DFT (PBEsol) predicts that Ta2Mo2TiC5 (I4/mmm) has a unit-cell volume (20 atoms) of 208.9 Å³.
DFT (PBEsol) gives V4AlC4 (I4/m) a unit-cell volume (Z = 2) of 175.3 Å³.
HSE06 hybrid DFT gives Sr4Rh2Au2CN (I4/mmm) a unit-cell volume (20 atoms) of 449.8 Å³.
HSE03+SOC predicts that Au2PdSn4 (R-3m) has a unit-cell volume (hexagonal axes, Z = 3) of 480.7 Å³.
DFT (PBEsol) predicts that Bi4Se3O4 (Amm2) has a unit-cell volume (22 atoms) of 426.7 Å³ and a volume per atom of 19.40 Å³.
DFT (PBEsol) gives AgZn2GaSe4 (I-42m) a unit-cell volume (Z = 2) of 373.6 Å³ and a volume per atom of 23.35 Å³.
HSE06 hybrid DFT gives La2ScSi2 (Immm) a unit-cell volume of 256.0 Å³, a number of atoms in the cell of 10 and a volume per atom of 25.60 Å³.
revTPSS predicts that Li2TaNbO6 (Fm-3m) has a unit-cell volume of 500.5 Å³ and a number of atoms in the cell of 40.
r2SCAN meta-GGA predicts that Y3RhIn2Al3 (P-62m) has a unit-cell volume of 196.2 Å³ and a number of atoms in the cell of 9.
r2SCAN meta-GGA predicts that Y4BNS2 (P2/m) has a unit-cell volume (Z = 1) of 152.9 Å³.
PET-OMAD-S (machine-learned potential) gives Cd2ZnS2Se (Imm2) a unit-cell volume (Z = 2) of 286.1 Å³ and a volume per atom of 23.84 Å³.
LAK gives galena (PbS) (Fm-3m) a unit-cell volume of 227.2 Å³ and a number of atoms in the cell of 8.